| formula | space group | functional | result |
|---|---|---|---|
| barium cobalt orthosilicate | P6_3, no. 173 | r2SCAN+U | electron density of states mass 0.61 m_e; effective density of conduction states at 300 K 1.2e+19 per cm³; distance to the next conduction band of its spin 0.12 eV; hole mass 43 m_e; hole density of states mass 17 m_e; effective density of valence states at 300 K 1.8e+21 per cm³ |
| hafnon (hafnium silicate) | - | r²SCAN | electron density of states mass 10 m_e; effective density of conduction states at 300 K 8.3e+20 per cm³; distance to the next conduction band 0.00 eV; hole mass 2.4 m_e; hole density of states mass 3.5 m_e; effective density of valence states at 300 K 1.6e+20 per cm³ |
| C8H8Br2CdN2S2 | P-1, no. 2 | r2SCAN+rVV10 | electron density of states mass 4.3 m_e; effective density of conduction states at 300 K 2.2e+20 per cm³; distance to the next conduction band 0.09 eV; hole mass 6.3 m_e; hole density of states mass 6.9 m_e; effective density of valence states at 300 K 4.6e+20 per cm³ |
| BaPdRhO6 | P312 | r²SCAN | electron density of states mass 11 m_e; effective density of conduction states at 300 K 8.6e+20 per cm³; distance to the next conduction band of its spin 0.32 eV; hole mass 1.9 m_e; hole density of states mass 3.8 m_e; effective density of valence states at 300 K 1.9e+20 per cm³ |
| Rb5NbS4Cl2 | Amm2, no. 38 | r2SCAN+rVV10 | electron density of states mass 2.1 m_e; effective density of conduction states at 300 K 7.8e+19 per cm³; distance to the next conduction band 0.01 eV; hole mass 3.0 m_e; hole density of states mass 4.1 m_e; effective density of valence states at 300 K 2.1e+20 per cm³ |
| FrCeTe2 | R-3m | r2SCAN+rVV10 | electron density of states mass 21 m_e; effective density of conduction states at 300 K 2.3e+21 per cm³; distance to the next conduction band of its spin 0.00 eV; hole density of states mass 26 m_e; effective density of valence states at 300 K 3.3e+21 per cm³; distance to the next valence band of its spin 0.82 eV |
| FrZnH3 | P21/c | r²SCAN | electron density of states mass 1.5 m_e; effective density of conduction states at 300 K 4.6e+19 per cm³; distance to the next conduction band 0.19 eV; hole mass 1.6 m_e; hole density of states mass 2.6 m_e; effective density of valence states at 300 K 1.1e+20 per cm³ |
| C5H10Cl2CuN4 | P-1, no. 2 | r2SCAN+rVV10 | electron density of states mass 11 m_e; effective density of conduction states at 300 K 9.2e+20 per cm³; distance to the next conduction band of its spin 0.14 eV; distance to the conduction bottom of the other spin 2.26 eV; hole mass 37 m_e; hole density of states mass 15 m_e |
| Cs2CuHgBr6 | I4/mmm | r2SCAN+rVV10 | electron density of states mass 3.8 m_e; effective density of conduction states at 300 K 1.8e+20 per cm³; distance to the next conduction band of its spin 1.21 eV; hole mass 2.5 m_e; hole density of states mass 3.7 m_e; effective density of valence states at 300 K 1.8e+20 per cm³ |
| K3NaAg2Sb2 | Pm, no. 6 | r2SCAN+rVV10 | electron density of states mass 0.47 m_e; effective density of conduction states at 300 K 8.1e+18 per cm³; distance to the next conduction band 0.28 eV; hole mass 1.6 m_e; hole density of states mass 1.5 m_e; effective density of valence states at 300 K 4.7e+19 per cm³ |
| Rb4Ga2S5 | P-1, no. 2 | r2SCAN+rVV10 | electron density of states mass 0.35 m_e; effective density of conduction states at 300 K 5.2e+18 per cm³; distance to the next conduction band 0.44 eV; hole mass 7.7 m_e; hole density of states mass 7.2 m_e; effective density of valence states at 300 K 4.8e+20 per cm³ |
| NiTcI6 | P-31m, no. 162 | r2SCAN+U+rVV10 | electron density of states mass 4.7 m_e; effective density of conduction states at 300 K 2.5e+20 per cm³; distance to the next conduction band of its spin 0.05 eV; hole mass 1.3 m_e; hole density of states mass 1.8 m_e; effective density of valence states at 300 K 6.3e+19 per cm³ |